Computed values

| formula | space group | functional | mean mobility of electrons over crystal directions at 300 K [cm²/(V s)] | basal-plane electron mobility at 300 K [cm²/(V s)] | c-axis electron mobility at 300 K [cm²/(V s)] | directionally averaged hole mobility at 300 K [cm²/(V s)] | hole mobility within the (001) plane at 300 K [cm²/(V s)] | c-axis hole mobility at 300 K [cm²/(V s)] |
|---|---|---|---|---|---|---|---|---|
| trigonal ordered AlAs0.5Sb0.5 | P3m1, #156 | PBEsol on HSE06 bands + spin-orbit coupling | 3083 | 3282 | 2687 | 660.4 | 903.9 | 173.2 |